Simulation summary

With r2SCAN meta-GGA, we obtain for Pb₅ZnGa₆S₁₅ (Ama2) a mean net atomic charge of Pb from Bader analysis of 1.13 e, a mean net atomic charge of Zn from Bader analysis of 0.97 e, a mean net atomic charge of Ga from Bader analysis of 1.30 e and a mean net atomic charge of S from Bader analysis of -0.96 e.

With r2SCAN+U, we obtain for GeVF₅ (C2/c) a mean net atomic charge of Ge from Bader analysis of 1.58 e, a mean net atomic charge of V from Bader analysis of 2.14 e and a mean net atomic charge of F from Bader analysis of -0.74 e.

Calculations on CsTlPaCl6 (P-31c) with r2SCAN+rVV10 yield a mean net atomic charge of Cs from Bader analysis of 0.89 e, a mean net atomic charge of Tl from Bader analysis of 0.80 e, a mean net atomic charge of Pa from Bader analysis of 2.49 e and a mean net atomic charge of Cl from Bader analysis of -0.70 e.

Calculations on Ba₂RhTaO₆ (Fm3̄m) with r2SCAN meta-GGA yield a mean net atomic charge of Ba from Bader analysis of 1.59 e, a mean net atomic charge of Rh from Bader analysis of 1.43 e, a mean net atomic charge of Ta from Bader analysis of 2.92 e and a mean net atomic charge of O from Bader analysis of -1.25 e.

Calculations on Zn₃Ga₂Sn (C2/m) with r2SCAN meta-GGA yield a mean net atomic charge of Zn from Bader analysis of 0.01 e, a mean net atomic charge of Ga from Bader analysis of -0.07 e and a mean net atomic charge of Sn from Bader analysis of 0.11 e.

Calculations on SrLaAgS3 (P21/m) with r2SCAN+rVV10 yield a mean net atomic charge of Ag from Bader analysis of 0.28 e, a mean net atomic charge of Sr from Bader analysis of 1.53 e, a mean net atomic charge of La from Bader analysis of 1.90 e and a mean net atomic charge of S from Bader analysis of -1.24 e.

Calculations on CrPd₅As (P4/mmm) with r2SCAN meta-GGA yield a mean net atomic charge of Cr from Bader analysis of 1.00 e, a mean net atomic charge of Pd from Bader analysis of -0.24 e and a mean net atomic charge of As from Bader analysis of 0.21 e.

Calculations on Sr2FeIrO6 (P21/c) with r2SCAN+U yield a mean net atomic charge of Sr from Bader analysis of 1.64 e, a mean net atomic charge of Fe from Bader analysis of 1.91 e, a mean net atomic charge of Ir from Bader analysis of 2.04 e and a mean net atomic charge of O from Bader analysis of -1.20 e.